Compound & Symmetry & Functional & Result \\
\hline
monoclinic FeAsO4 & P21/c & r2SCAN+U & percentage lattice strain Δa/a at 1% volume dilatation 0.29; per cent change in b-axis length for a unit-cell volume change of 1 per cent 0.31; relative change in cell parameter c (%) for a relative volume change of 1% 0.23 \\
Al$_2$Mg$_2$Te$_2$S$_3$ & P$\bar{3}$m1 & r2SCAN+rVV10 & percentage lattice strain Δa/a at 1% volume dilatation 0.22; relative change in cell parameter c (%) for a relative volume change of 1% 0.56 \\
GeF$_2$ & P2$_1$2$_1$2$_1$ & r2SCAN+rVV10 & percentage lattice strain Δa/a at 1% volume dilatation 0.64; per cent change in b-axis length for a unit-cell volume change of 1 per cent 0.04; relative change in cell parameter c (%) for a relative volume change of 1% 0.32 \\
marcasite-type OsTe$_2$ & - & r2SCAN meta-GGA & percentage lattice strain Δa/a at 1% volume dilatation 0.41; per cent change in b-axis length for a unit-cell volume change of 1 per cent 0.29; relative change in cell parameter c (%) for a relative volume change of 1% 0.30 \\
ordered Zr$_{0.5}$Ti$_{0.5}$O$_2$ & I4$_1$/a & r2SCAN meta-GGA & percentage lattice strain Δa/a at 1% volume dilatation 0.26; relative change in cell parameter c (%) for a relative volume change of 1% 0.48 \\
ordered CuGaSe$_{1.5}$S$_{0.5}$ & C2 & r2SCAN meta-GGA & percentage lattice strain Δa/a at 1% volume dilatation 0.33; per cent change in b-axis length for a unit-cell volume change of 1 per cent 0.33; relative change in cell parameter c (%) for a relative volume change of 1% 0.34 \\
BiBa$_2$SbO$_6$ & R$\bar{3}$ & r2SCAN meta-GGA & percentage lattice strain Δa/a at 1% volume dilatation 0.30; relative change in cell parameter c (%) for a relative volume change of 1% 0.39 \\
Na2S4O6·2H2O & C2 & r2SCAN meta-GGA & percentage lattice strain Δa/a at 1% volume dilatation 0.65; per cent change in b-axis length for a unit-cell volume change of 1 per cent 0.24; relative change in cell parameter c (%) for a relative volume change of 1% -0.01 \\
GaTi$_3$C$_2$ & P6$_3$/mmc & r2SCAN meta-GGA & percentage lattice strain Δa/a at 1% volume dilatation 0.30; relative change in cell parameter c (%) for a relative volume change of 1% 0.39 \\
La2Ni2Zn & Immm & r2SCAN meta-GGA & percentage lattice strain Δa/a at 1% volume dilatation 0.26; per cent change in b-axis length for a unit-cell volume change of 1 per cent 0.41; relative change in cell parameter c (%) for a relative volume change of 1% 0.33 \\
Fe2(SeO3)3 & P63/m & r2SCAN+U & percentage lattice strain Δa/a at 1% volume dilatation 0.42; relative change in cell parameter c (%) for a relative volume change of 1% 0.15 \\
Mn6FeCo & P4/mmm & r2SCAN meta-GGA & percentage lattice strain Δa/a at 1% volume dilatation 0.34; relative change in cell parameter c (%) for a relative volume change of 1% 0.32 \\